Simulation summary

| Crystal | Symmetry | Method | Gain of the unstrained order over the lowest collinear one [meV per magnetic atom] |
|---|---|---|---|
| Mn3Si | Pm-3m | r2SCAN meta-GGA | 89.3 |